{"formula": "CaSnS2O8", "sg": "P-3m1", "xc": "DFT-r2SCAN", "principal EFG component Vzz at the S site [×10²¹ V/m²]": -1.79, "(Vxx − Vyy)/Vzz at the S site": 0.00, "magnitude of the S quadrupole coupling constant [MHz]": 3.01, "max. NQR freq. (S) [MHz]": 1.50}
{"formula": "AuNiY2C", "sg": "P4/mmm", "xc": "DFT-r2SCAN", "principal EFG component Vzz at the C site [×10²¹ V/m²]": -2.21, "(Vxx − Vyy)/Vzz at the C site": 0.00}
{"formula": "CoFeCaGe2", "sg": "I-4m2", "xc": "DFT-r2SCAN", "principal EFG component Vzz at the Co site [×10²¹ V/m²]": -2.30, "(Vxx − Vyy)/Vzz at the Co site": 0.00, "magnitude of the Co quadrupole coupling constant [MHz]": 23.3, "max. NQR freq. (Co) [MHz]": 5.00, "principal EFG component Vzz at the Ge site [×10²¹ V/m²]": 7.35, "(Vxx − Vyy)/Vzz at the Ge site": 0.53}
{"formula": "VScNaCl6", "sg": "P-31c", "xc": "r2SCAN+U", "principal EFG component Vzz at the Cl site [×10²¹ V/m²]": -6.84, "(Vxx − Vyy)/Vzz at the Cl site": 0.10, "magnitude of the Cl quadrupole coupling constant [MHz]": 13.5, "max. NQR freq. (Cl) [MHz]": 6.76}
{"formula": "SrPt2P2", "sg": "P4/nmm", "xc": "DFT-r2SCAN", "principal EFG component Vzz at the Sr site [×10²¹ V/m²]": -0.99, "(Vxx − Vyy)/Vzz at the Sr site": 0.00, "magnitude of the Sr quadrupole coupling constant [MHz]": 7.31, "max. NQR freq. (Sr) [MHz]": 1.22}
{"formula": "Fe2Ni2Ir", "sg": "C2/m", "xc": "DFT-r2SCAN", "principal EFG component Vzz at the Fe site [×10²¹ V/m²]": -1.39, "principal EFG component Vzz at the Ni site [×10²¹ V/m²]": -1.70, "(Vxx − Vyy)/Vzz at the Ni site": 0.62, "magnitude of the Ni quadrupole coupling constant [MHz]": 6.67, "max. NQR freq. (Ni) [MHz]": 3.55}
{"formula": "Co3FeLaB", "sg": "P6/mmm", "xc": "DFT-r2SCAN", "principal EFG component Vzz at the B site [×10²¹ V/m²]": -0.31, "(Vxx − Vyy)/Vzz at the B site": 0.00, "magnitude of the B quadrupole coupling constant [MHz]": 0.307, "max. NQR freq. (B) [MHz]": 0.154}
{"formula": "CsMnP2S7", "sg": "C2", "xc": "r2SCAN+rVV10", "principal EFG component Vzz at the Cs site [×10²¹ V/m²]": 6.79, "(Vxx − Vyy)/Vzz at the Cs site": 0.76, "magnitude of the Cs quadrupole coupling constant [MHz]": 0.563, "max. NQR freq. (Cs) [MHz]": 0.113, "principal EFG component Vzz at the Mn site [×10²¹ V/m²]": 2.34, "(Vxx − Vyy)/Vzz at the Mn site": 0.13}
{"formula": "LuZn3GaO6", "sg": "R3m", "xc": "DFT-r2SCAN", "principal EFG component Vzz at the Lu site [×10²¹ V/m²]": 17.8, "(Vxx − Vyy)/Vzz at the Lu site": 0.00, "magnitude of the Lu quadrupole coupling constant [MHz]": 1502, "max. NQR freq. (Lu) [MHz]": 322, "principal EFG component Vzz at the Ga site [×10²¹ V/m²]": -6.38, "(Vxx − Vyy)/Vzz at the Ga site": 0.00}
{"formula": "RbLi2Be2F7", "sg": "P21/c", "xc": "DFT-r2SCAN", "principal EFG component Vzz at the Rb site [×10²¹ V/m²]": -2.79, "(Vxx − Vyy)/Vzz at the Rb site": 0.98, "magnitude of the Rb quadrupole coupling constant [MHz]": 9.02, "max. NQR freq. (Rb) [MHz]": 5.18}
{"formula": "Ga5Co2Ti4", "sg": "P2/m", "xc": "DFT-r2SCAN", "principal EFG component Vzz at the Co site [×10²¹ V/m²]": 6.77, "(Vxx − Vyy)/Vzz at the Co site": 0.36, "magnitude of the Co quadrupole coupling constant [MHz]": 68.8, "max. NQR freq. (Co) [MHz]": 14.5}
{"formula": "BiSnPd2La", "sg": "P4/nmm", "xc": "DFT-r2SCAN", "principal EFG component Vzz at the La site [×10²¹ V/m²]": 1.30, "(Vxx − Vyy)/Vzz at the La site": 0.00, "magnitude of the La quadrupole coupling constant [MHz]": 6.49, "max. NQR freq. (La) [MHz]": 1.39, "principal EFG component Vzz at the Sn site [×10²¹ V/m²]": -13.4, "(Vxx − Vyy)/Vzz at the Sn site": 0.00}
{"formula": "Sc2NiIr", "sg": "P4/mmm", "xc": "DFT-r2SCAN", "principal EFG component Vzz at the Sc site [×10²¹ V/m²]": -2.36, "(Vxx − Vyy)/Vzz at the Sc site": 0.85, "magnitude of the Sc quadrupole coupling constant [MHz]": 12.6, "max. NQR freq. (Sc) [MHz]": 2.48, "principal EFG component Vzz at the Ni site [×10²¹ V/m²]": 0.30, "(Vxx − Vyy)/Vzz at the Ni site": 0.00}
{"formula": "Pd7B3", "sg": "P63mc", "xc": "DFT-r2SCAN", "principal EFG component Vzz at the B site [×10²¹ V/m²]": -0.64, "(Vxx − Vyy)/Vzz at the B site": 0.14, "magnitude of the B quadrupole coupling constant [MHz]": 0.627, "max. NQR freq. (B) [MHz]": 0.314}
{"formula": "LuTlCs2F6", "sg": "Fm-3m", "xc": "DFT-r2SCAN", "principal EFG component Vzz at the Cs site [×10²¹ V/m²]": 0.00, "principal EFG component Vzz at the Tl site [×10²¹ V/m²]": 0.00, "principal EFG component Vzz at the Lu site [×10²¹ V/m²]": 0.00, "principal EFG component Vzz at the F site [×10²¹ V/m²]": 1.39, "(Vxx − Vyy)/Vzz at the F site": 0.00}
{"formula": "CrFr4S4", "sg": "P42/nmc", "xc": "r2SCAN+rVV10", "principal EFG component Vzz at the S site [×10²¹ V/m²]": 5.03, "(Vxx − Vyy)/Vzz at the S site": 0.21, "magnitude of the S quadrupole coupling constant [MHz]": 8.45, "max. NQR freq. (S) [MHz]": 4.25}